Calculated properties

When SrPdGeN (space group P4/nmm) is calculated with r²SCAN, the energy above hull is 0.0 meV/atom, the cohesive energy is 4.43 eV/atom, the states at Fermi level is 0.24 per eV per atom, the unenhanced Sommerfeld coefficient is 2.24 mJ/(mol K²) and the density is 6.50 g/cm³.